Computed values

formula & space group & system & theory & remark & result \\
\hline
trigonal LuH₃ & - & neutral V_H defect (next to 6 H and 3 Lu), supercell of 24 atoms & CAM-B3LYP & doubtful: the moment doesn't fit the electron count, so bands are partly filled on this k-mesh & calculated largest gap near E_F 0.236 eV; calculated HOMO-LUMO energy gap ΔE_HL 0.000 eV; total spin moment per cell 0.750 Bohr magnetons; largest atomic spin magnetic moment 0.116 Bohr magnetons \\
intermetallic LaCeIr₂Ga₆ & Amm2, no. 38 & (001) biaxial strain, ε = +2% & DFT-r2SCAN & - & softest optical mode frequency at q = 0 (negative if unstable) 47.83 cm⁻¹ \\
RbTmS2 & R-3m & - & r2SCAN and r2SCAN+rVV10 & - & high-frequency dielectric constant 4.48; ionic contribution to the dielectric constant 6.18; refractive index 2.12; double refraction 0.200; sub-gap reflectivity R 0.128; electronic polarizability 13.4 Å³ per formula unit \\
WP2O7 & P21 & - & r2SCAN+U shifted to the HSE06 gap & - & calculated excess of the optical onset over the energy gap 0.15 eV; direct absorption edge (α = 10 μm⁻¹) 4.42 eV; α at 589 nm (direct transitions only) 6.8 per μm; ideal solar cell efficiency η (thickness L = 0.5 μm, direct absorption) 12.1 % \\